DFT results

Compound & Symmetry & System & Method & Result \\
\hline
LiNa3Cs2AsP & Pm, #6 & - & DFT-LDA & wavenumber of the lowest-lying optical phonon at the Brillouin zone centre (negative if imaginary) 39.41 cm⁻¹ \\
NaGeP & R3m, #160 & - & DFT (PBEsol) & wavenumber of the lowest-lying optical phonon at the Brillouin zone centre (negative if imaginary) 104.5 cm⁻¹; average ε∞ 10.63; directionally averaged long-wavelength refractive index 3.261 \\
ScGe & Cmcm & +0.8% biaxial strain in the (001) plane & HSE06 hybrid DFT & wavenumber of the lowest-lying optical phonon at the Brillouin zone centre (negative if imaginary) 113.0 cm⁻¹ \\
Sb2O2Se & Immm, #71 & - & DFT (PBEsol) & wavenumber of the lowest-lying optical phonon at the Brillouin zone centre (negative if imaginary) -122.4 cm⁻¹; power reflection coefficient at 589 nm 44.86 %; optical constant n at 589 nm 4.452; extinction coefficient at 589 nm 1.603; optical constant n at 193 nm 1.672; extinction coefficient at 193 nm 1.263 \\